DFT results

[r2SCAN+rVV10] rhombohedral SnCd3Te in R3m: net moment per formula unit = 0.00 μB